Compound, Space group, Theory, Result, experimental value
rubidium copper magnesium chloride (Rb3Cu2MgCl9), P-3m1, r²SCAN, cohesive energy per atom 3.19 eV/atom; density ρ 3.39 g/cm3, -
strontium silver germanide (Sr8Ag2Ge), Cm, r²SCAN, cohesive energy per atom 2.36 eV/atom; density ρ 3.55 g/cm3, -
lithium yttrium neptunium telluride (Li2YNpTe4), P2/m, r2SCAN+rVV10, cohesive energy per atom 4.22 eV/atom; density ρ 6.05 g/cm3, -
Ba4PN, P2/m, r2SCAN+rVV10, cohesive energy per atom 3.64 eV/atom; density ρ 3.91 g/cm3, -
intermetallic SrCa2Ag, P4mm, r²SCAN, cohesive energy per atom 2.33 eV/atom; density ρ 3.15 g/cm3, -
UH2Te, Pmmn, r²SCAN, cohesive energy per atom 3.79 eV/atom; density ρ 9.95 g/cm3; E_form (SOC) -0.692 eV/atom, -
thallium indium neptunium iodide (Tl2InNpI6), R3, r2SCAN+rVV10, cohesive energy per atom 3.00 eV/atom; density ρ 5.52 g/cm3; E_form (SOC) -0.837 eV/atom, -
rubidium potassium silver fluoride (RbK2AgF6), P2_1/c, r²SCAN, cohesive energy per atom 3.38 eV/atom; density ρ 3.49 g/cm3, -
sodium uranium plutonium selenide (Na2U2PuSe6), C2/m, r2SCAN+rVV10, cohesive energy per atom 4.73 eV/atom; density ρ 6.58 g/cm3; E_form (SOC) -1.607 eV/atom, -
cerium silver bromide (CeAgBr4), P2/m, r2SCAN+rVV10, cohesive energy per atom 3.74 eV/atom; density ρ 5.00 g/cm3, -
intermetallic Zr2MnIn, Pmma, r²SCAN, cohesive energy per atom 4.45 eV/atom; density ρ 7.07 g/cm3, -
cesium lead neptunium telluride (CsPbNpTe3), P2_1/m, r2SCAN+rVV10, cohesive energy per atom 3.78 eV/atom; density ρ 6.28 g/cm3; E_form (SOC) -1.009 eV/atom, -
intermetallic Sr6AgZn, I4/mmm, r²SCAN, cohesive energy per atom 1.98 eV/atom; density ρ 3.45 g/cm3, -
Ba6PdP, C2/m, r2SCAN+rVV10, cohesive energy per atom 3.15 eV/atom; density ρ 3.83 g/cm3, -
Ba2HFBr2, P-4m2, AFQMC, cohesive energy per atom 4.208 eV/atom, -
CaLaC, C2/m, r²SCAN, cohesive energy per atom 4.73 eV/atom; density ρ 3.36 g/cm3, -
LaPuCd2Sb2O2, P4mm, r²SCAN, cohesive energy per atom 4.28 eV/atom; density ρ 8.08 g/cm3; E_form (SOC) -1.765 eV/atom, -
Li3Rh2NpS6, C2/m, r²SCAN, cohesive energy per atom 4.39 eV/atom; density ρ 5.33 g/cm3; E_form (SOC) -1.241 eV/atom, -
silver bromide (AgBr7), P-1, r2SCAN+rVV10, cohesive energy per atom 1.78 eV/atom; density ρ 4.51 g/cm3, -
intermetallic MnCoGa2, I4/mmm, r²SCAN, cohesive energy per atom 3.57 eV/atom; density ρ 8.04 g/cm3, -
wurtzite ZnSe, P6_3mc, AFQMC, cohesive energy per atom 2.882 eV/atom, ZnSe (F-43m): cohesive energy = 2.58 eV per atom
potassium chromium neptunium selenide (K2CrNp2Se6), C2/m, r2SCAN+rVV10, cohesive energy per atom 4.34 eV/atom; density ρ 5.51 g/cm3, -